1. SbTe₂ (P3̄m1): r2SCAN+rVV10 permittivity at 633 nm (ε1) 21, permittivity at 633 nm (ε2) 9.5
2. Sr₅SnSe₆ (C2/m): r2SCAN+rVV10 energy above hull 24 meV/atom, cohesive energy 4.50 eV/atom, density 4.76 g/cm³, formation energy with spin-orbit coupling -2.042 eV/atom
3. PtSeS/Mo₀.₇₅W₀.₂₅Te₂ heterobilayer: r2SCAN+rVV10 binding energy 16.09 meV/Å², spacing 3.575 Å, interface dipole 0.215 eV
4. ZrPdSi (P6̄2m): GGA-PBEsol elastic constant C33 252.3 GPa, elastic constant C44 114.1 GPa, Poisson's ratio (Hill average) 0.296, longitudinal speed of sound in a polycrystal 6.058 km/s, transverse speed of sound in a polycrystal 3.261 km/s, elastic Debye temperature 429.0 K
5. Na₃Ce₃PuS₈ (R3̄m): r2SCAN+rVV10 formation energy -2.0 eV/atom
6. NbWO₄ (I4₁md): r2SCAN, from the optical spectrum plasma energy of the free electrons 2.29 eV
7. C₁₄H₂₄Cl₁₂MnN₈Nb₆ (Fm3̄m): r2SCAN+rVV10 bulk over shear modulus 3.14, longitudinal sound speed 4.26 km/s, transverse sound speed 2.01 km/s, mean sound speed 2.27 km/s, Debye temperature 280 K, minimum lattice thermal conductivity 0.80 W/(m K)
8. copper sulphate (P2₁/m), at T = 300 K: r2SCAN+rVV10 lattice thermal conductivity (a) 2.1 W/(m K), lattice thermal conductivity (b) 1.8 W/(m K), lattice thermal conductivity (c) 0.92 W/(m K)